DFT results

melt-quenched amorphous As22Ge15Te63 by r2SCAN+rVV10 (remark: a learned potential made the glass) => ⟨Z*⟩ of As 0.75 e, ⟨Z*⟩ of Ge 2.02 e, ⟨Z*⟩ of Te -0.73 e
melt-quenched amorphous Al0.57Si0.43O0.703N0.675 by r2SCAN+rVV10 (remark: a learned potential made the glass) => ⟨Z*⟩ of Al 2.78 e, ⟨Z*⟩ of N -2.30 e, ⟨Z*⟩ of O -1.98 e, ⟨Z*⟩ of Si 3.16 e
melt-quenched amorphous SiO1.042N0.639 by r2SCAN+rVV10 (remark: a learned potential made the glass; the cells have voids) => ⟨Z*⟩ of N -2.14 e, ⟨Z*⟩ of O -1.80 e, ⟨Z*⟩ of Si 3.24 e
melt-quenched amorphous 81ZnO-19In2O3 (mol%) by r2SCAN+rVV10 (remark: a learned potential made the glass) => ⟨Z*⟩ of In 3.17 e, ⟨Z*⟩ of O -2.11 e, ⟨Z*⟩ of Zn 2.11 e
melt-quenched amorphous 53.8Ta2O5-26.2HfO2-20TiO2 (mol%) by r2SCAN+rVV10 (remark: a learned potential made the glass) => ⟨Z*⟩ of Hf 5.41 e, ⟨Z*⟩ of O -2.49 e, ⟨Z*⟩ of Ta 6.09 e, ⟨Z*⟩ of Ti 4.78 e
melt-quenched amorphous 40.8HfO2-19.7Al2O3-27.6TiO2-11.8Y2O3 (mol%) by r2SCAN+rVV10 (remark: a learned potential made the glass) => ⟨Z*⟩ of Al 3.01 e, ⟨Z*⟩ of Hf 4.89 e, ⟨Z*⟩ of O -2.32 e, ⟨Z*⟩ of Ti 4.53 e, ⟨Z*⟩ of Y 3.88 e
melt-quenched amorphous 84GeO2-16PbO (mol%) by r2SCAN+rVV10 (remark: a learned potential made the glass) => ⟨Z*⟩ of Ge 3.39 e, ⟨Z*⟩ of O -1.80 e, ⟨Z*⟩ of Pb 2.83 e
amorphous Si54K30P16 oxide by r2SCAN+rVV10 (remark: a learned potential made the glass) => ⟨Z*⟩ of K 1.18 e, ⟨Z*⟩ of O -1.55 e, ⟨Z*⟩ of P 3.22 e, ⟨Z*⟩ of Si 3.08 e
melt-quenched amorphous 83ZrO2-17WO3 (mol%) by r2SCAN+rVV10 (remark: a learned potential made the glass) => ⟨Z*⟩ of O -2.50 e, ⟨Z*⟩ of W 6.11 e, ⟨Z*⟩ of Zr 5.28 e
melt-quenched amorphous Al0.76Hf0.13Zr0.11O0.861N0.506 by r2SCAN+rVV10 (remark: a learned potential made the glass) => ⟨Z*⟩ of Al 2.76 e, ⟨Z*⟩ of Hf 4.53 e, ⟨Z*⟩ of N -2.57 e, ⟨Z*⟩ of O -2.17 e, ⟨Z*⟩ of Zr 4.38 e
melt-quenched amorphous 46Al2O3-46.7SiO2-7.3TiO2 (mol%) by r2SCAN+rVV10 (remark: a learned potential made the glass) => ⟨Z*⟩ of Al 2.77 e, ⟨Z*⟩ of O -1.77 e, ⟨Z*⟩ of Si 3.23 e, ⟨Z*⟩ of Ti 3.91 e
amorphous Si59Al41 oxide by r2SCAN+rVV10 (remark: a learned potential made the glass) => ⟨Z*⟩ of Al 2.65 e, ⟨Z*⟩ of O -1.64 e, ⟨Z*⟩ of Si 3.14 e
melt-quenched amorphous Si44Se56 by r2SCAN+rVV10 (remark: a learned potential made the glass) => ⟨Z*⟩ of Se -1.26 e, ⟨Z*⟩ of Si 1.60 e
melt-quenched amorphous Si0.53Mg0.47O0.718N0.541 by r2SCAN+rVV10 (remark: a learned potential made the glass) => ⟨Z*⟩ of Mg 2.04 e, ⟨Z*⟩ of N -2.22 e, ⟨Z*⟩ of O -1.90 e, ⟨Z*⟩ of Si 3.03 e
melt-quenched amorphous 47.1Ta2O5-44.1SiO2-8.8TeO2 (mol%) by r2SCAN+rVV10 (remark: a learned potential made the glass) => ⟨Z*⟩ of O -2.22 e, ⟨Z*⟩ of Si 3.94 e, ⟨Z*⟩ of Ta 5.82 e, ⟨Z*⟩ of Te 4.36 e
melt-quenched amorphous 90TiO2-10GeO2 (mol%) by r2SCAN+rVV10 (remark: a learned potential made the glass) => ⟨Z*⟩ of Ge 4.23 e, ⟨Z*⟩ of O -2.58 e, ⟨Z*⟩ of Ti 5.28 e
amorphous Si72B11Al10La7 oxynitride with 38% N by r2SCAN+rVV10 (remark: a learned potential made the glass) => ⟨Z*⟩ of Al 2.79 e, ⟨Z*⟩ of B 1.99 e, ⟨Z*⟩ of La 3.82 e, ⟨Z*⟩ of N -2.18 e, ⟨Z*⟩ of O -1.85 e, ⟨Z*⟩ of Si 3.22 e
melt-quenched amorphous Sn13Se87 by r2SCAN+rVV10 (remark: a learned potential made the glass) => ⟨Z*⟩ of Se -0.43 e, ⟨Z*⟩ of Sn 2.86 e
melt-quenched amorphous 40GeO2-17.3Nb2O5-16Ta2O5-26.7HfO2 (mol%) by r2SCAN+rVV10 (remark: a learned potential made the glass) => ⟨Z*⟩ of Ge 3.85 e, ⟨Z*⟩ of Hf 5.13 e, ⟨Z*⟩ of Nb 5.77 e, ⟨Z*⟩ of O -2.27 e, ⟨Z*⟩ of Ta 5.78 e
melt-quenched amorphous 46.2HfO2-38.5TiO2-9.9La2O3-5.5SiO2 (mol%) by r2SCAN+rVV10 (remark: a learned potential made the glass) => ⟨Z*⟩ of Hf 5.07 e, ⟨Z*⟩ of La 4.43 e, ⟨Z*⟩ of O -2.48 e, ⟨Z*⟩ of Si 3.52 e, ⟨Z*⟩ of Ti 4.64 e
melt-quenched amorphous Si8Se78Te14 by r2SCAN+rVV10 (remark: a learned potential made the glass) => ⟨Z*⟩ of Se -0.39 e, ⟨Z*⟩ of Si 2.45 e, ⟨Z*⟩ of Te 0.78 e
melt-quenched amorphous 58TiO2-13.6Ta2O5-28.4TeO2 (mol%) by r2SCAN+rVV10 (remark: a learned potential made the glass) => ⟨Z*⟩ of O -2.55 e, ⟨Z*⟩ of Ta 6.56 e, ⟨Z*⟩ of Te 4.69 e, ⟨Z*⟩ of Ti 5.29 e
amorphous Al78Y22 oxide by r2SCAN+rVV10 (remark: a learned potential made the glass) => ⟨Z*⟩ of Al 2.73 e, ⟨Z*⟩ of O -1.94 e, ⟨Z*⟩ of Y 3.59 e
amorphous Zn66Ga34 oxide by r2SCAN+rVV10 (remark: a learned potential made the glass) => ⟨Z*⟩ of Ga 2.83 e, ⟨Z*⟩ of O -2.00 e, ⟨Z*⟩ of Zn 2.08 e
melt-quenched amorphous 25Ta2O5-39.5SiO2-28.9ZrO2-6.6Y2O3 (mol%) by r2SCAN+rVV10 (remark: a learned potential made the glass) => ⟨Z*⟩ of O -2.22 e, ⟨Z*⟩ of Si 3.66 e, ⟨Z*⟩ of Ta 5.54 e, ⟨Z*⟩ of Y 3.96 e, ⟨Z*⟩ of Zr 5.02 e
melt-quenched amorphous Sb19Si12Se41Te28 by r2SCAN+rVV10 (remark: a learned potential made the glass) => ⟨Z*⟩ of Sb 3.25 e, ⟨Z*⟩ of Se -1.74 e, ⟨Z*⟩ of Si 2.43 e, ⟨Z*⟩ of Te -0.65 e